Computed values

compound & symmetry & system & functional & remark & result \\
\hline
MgO8Zn7 & Cm & O_i & r²SCAN with HSE06 band edges & further charges may be stable & transition level above valence band (+1/0) 0.80 eV; transition level below conduction band (+1/0) 2.02 eV; transition level above valence band (0/-2) 2.57 eV; transition level below conduction band (0/-2) 0.24 eV \\
Al4SiC4 & P63mc & interstitial C & HSE & further charges may be stable & transition level above valence band (+4/+3) 0.37 eV; transition level below conduction band (+4/+3) 1.57 eV; transition level above valence band (+3/+2) 0.39 eV; transition level below conduction band (+3/+2) 1.54 eV; transition level above valence band (+2/+1) 0.58 eV; transition level below conduction band (+2/+1) 1.35 eV \\
Ag2BeGeS4 & I-4 & Fe on Ge's site & r²SCAN with HSE06 band edges & further charges may be stable & transition level above valence band (0/-1) 0.88 eV; transition level below conduction band (0/-1) 1.78 eV; transition level above valence band (-1/-2) 2.49 eV; transition level below conduction band (-1/-2) 0.17 eV \\
In2O5P & P-1 & V_P & HSE & - & transition level above valence band (+2/+1) 0.26 eV; transition level below conduction band (+2/+1) 3.08 eV; transition level above valence band (+1/0) 1.27 eV; transition level below conduction band (+1/0) 2.08 eV \\
Mg3O4Zn & Pmmm & Li_Zn & r²SCAN with HSE06 band edges & further charges may be stable & transition level above valence band (0/-1) 0.79 eV; transition level below conduction band (0/-1) 4.09 eV \\
Rh2Se4Zn & Fd-3m & V_Rh & r²SCAN with HSE06 band edges & - & transition level above valence band (-1/-2) 1.20 eV; transition level below conduction band (-1/-2) 0.14 eV \\
beta-Ga2O3 & C2/m & V_Ga–Ge_Ga complex & r²SCAN & the host may rearrange around Ge_Ga–v_Ga(+1) & transition level above valence band (+1/0) -0.06 eV \\
Ba2WO3F4 & Cc & N on O's site, site 4a at 0.37 0.06 0.79 & HSE & further charges may be stable & transition level above valence band (+3/+1) 1.99 eV; transition level below conduction band (+3/+1) 3.30 eV; transition level above valence band (+1/-1) 2.29 eV; transition level below conduction band (+1/-1) 3.00 eV \\
HfO4Zr & Pc & Y_Zr–Y_Zr complex, alloy in an ordered configuration & HSE & the host may rearrange around Y_Zr–Y_Zr(+1) & transition level above valence band (+1/0) 0.59 eV; transition level below conduction band (+1/0) 5.00 eV \\
Mg4Sb2O9 & P-3c1 & N on O's site, site 6f at 0.29 0 0.25 & r²SCAN with HSE06 band edges & - & transition level above valence band (+1/0) 1.04 eV; transition level below conduction band (+1/0) 3.78 eV; transition level above valence band (0/-1) 2.60 eV; transition level below conduction band (0/-1) 2.22 eV \\
HLi & Fm-3m & Cr_Li & HSE & - & transition level above valence band (+5/+4) 0.04 eV; transition level below conduction band (+5/+4) 3.93 eV; transition level above valence band (+4/+2) 0.13 eV; transition level below conduction band (+4/+2) 3.84 eV; transition level above valence band (+2/+1) 2.25 eV; transition level below conduction band (+2/+1) 1.72 eV \\
HgMgO2 & R-3m & Li_Mg & r²SCAN with HSE06 band edges & further charges may be stable & transition level above valence band (0/-1) 0.76 eV; transition level below conduction band (0/-1) 2.45 eV \\
BiO8P2Y & I-4m2 & Bi_i & DD-RSH-CAM & further charges may be stable & transition level above valence band (+3/+2) 3.83 eV; transition level below conduction band (+3/+2) 3.83 eV; transition level above valence band (+2/+1) 4.08 eV; transition level below conduction band (+2/+1) 3.57 eV; transition level above valence band (+1/-1) 4.83 eV; transition level below conduction band (+1/-1) 2.83 eV \\
chalcopyrite As2SiZn & - & Al_Zn & r²SCAN with HSE06 band edges & further charges may be stable & transition level above valence band (+1/0) 1.74 eV; transition level below conduction band (+1/0) 0.03 eV \\
beta-GeSe2 & P2_1/c & F_Se, crystallographic site 4e, x/a = 0.23, y/b = 0.12, z/c = 0.9 & DD-RSH-CAM & further charges may be stable & transition level above valence band (+1/-1) 1.76 eV; transition level below conduction band (+1/-1) 1.48 eV \\
O12Sc2W3 & Pbcn & Sc_W, Wyckoff 8d, x = 0.14, y = 0.4, z = 0.38 & DD-RSH-CAM & - & transition level above valence band (+3/+2) 2.52 eV; transition level below conduction band (+3/+2) 5.74 eV; transition level above valence band (+2/+1) 3.53 eV; transition level below conduction band (+2/+1) 4.72 eV; transition level above valence band (+1/0) 4.12 eV; transition level below conduction band (+1/0) 4.13 eV \\
O9Te4 & R-3 & F_O, 18f site at (0.02, 0.17, 0.26) & r²SCAN+rVV10 with HSE06 band edges & further charges may be stable & transition level above valence band (+1/-1) 2.58 eV; transition level below conduction band (+1/-1) 1.00 eV \\
kyanite (Al2SiO5) & P-1 & Al on Si's site, site 2i at 0.31 0.29 0.67 & DD-RSH-CAM & further charges may be stable & transition level above valence band (0/-1) 2.79 eV; transition level below conduction band (0/-1) 7.20 eV \\
CdZn3S4 & P-43m & interstitial H & HSE & - & transition level above valence band (+1/-1) 2.25 eV; transition level below conduction band (+1/-1) 0.69 eV \\
O6Sc3Y & Ia-3 & Zr_Sc & r²SCAN with HSE06 band edges & further charges may be stable & transition level above valence band (+1/-1) 4.98 eV; transition level below conduction band (+1/-1) 0.43 eV \\
DyPS4 & I4_1/acd & Ca_Dy, Wyckoff site 8a, x = 0, y = 0.25, z = 0.38 & HSE & further charges may be stable; 4f levels left out & transition level above valence band (+1/-1) 0.36 eV; transition level below conduction band (+1/-1) 2.84 eV \\
NaCdAs & Pnma & Cd on Na's site & r²SCAN with HSE06 band edges & - & transition level above valence band (+1/0) 0.23 eV; transition level below conduction band (+1/0) 0.00 eV \\
Ba2SSe & R-3m & La_Ba & HSE & further charges may be stable & transition level above valence band (+1/0) 2.87 eV; transition level below conduction band (+1/0) 0.04 eV \\
strontium vanadate fluorapatite (FO12Sr5V3) & - & Vac_O, Wyck. 6h, x/a = 0.53, y/b = 0.13, z/c = 0.25 & DD-RSH-CAM & further charges may be stable & transition level above valence band (+2/+1) 3.84 eV; transition level above valence band (+1/0) 5.93 eV; transition level below conduction band (+1/0) 2.00 eV \\
Li3S4TiTl & P-43m & H_i & r²SCAN+rVV10 with HSE06 band edges & - & transition level above valence band (+1/-1) 2.33 eV; transition level below conduction band (+1/-1) 1.27 eV \\
luzonite-type Ga3InP4 & - & Ga_i & HSE & further charges may be stable & transition level above valence band (+3/+2) 0.47 eV; transition level below conduction band (+3/+2) 1.58 eV; transition level above valence band (+2/+1) 0.51 eV; transition level below conduction band (+2/+1) 1.53 eV; transition level above valence band (+1/0) 2.03 eV; transition level below conduction band (+1/0) 0.02 eV \\
w-AlN & - & Si_Al–Ge_Al complex & HSE & - & transition level above valence band (+2/0) 4.08 eV; transition level below conduction band (+2/0) 1.52 eV; transition level above valence band (0/-2) 5.37 eV; transition level below conduction band (0/-2) 0.23 eV \\
ScSe3Y & C2/m & H_i & DD-RSH-CAM & - & transition level above valence band (+1/-1) 1.51 eV; transition level below conduction band (+1/-1) 0.19 eV \\
Cl8CsH2Sb & P-1 & H_i & DD-RSH-CAM & - & transition level above valence band (+1/0) 3.82 eV; transition level below conduction band (+1/0) 1.67 eV; transition level above valence band (0/-1) 4.38 eV; transition level below conduction band (0/-1) 1.11 eV \\
Ca2GeN4Si & I-4 & O_N & r²SCAN with HSE06 band edges & - & transition level above valence band (+1/-1) 3.18 eV; transition level below conduction band (+1/-1) 1.83 eV \\
Ga4SbAs3 & P-43m & Sb vacancy & DD-RSH-CAM & further charges may be stable & transition level above valence band (+1/-1) 0.55 eV; transition level below conduction band (+1/-1) 0.36 eV \\
Ti2Pt2SnSi & Pm & P on Si's site, site 1b at 0.12 0.5 0.88 & HSE & further charges may be stable & transition level above valence band (+1/0) 1.15 eV; transition level below conduction band (+1/0) 0.29 eV \\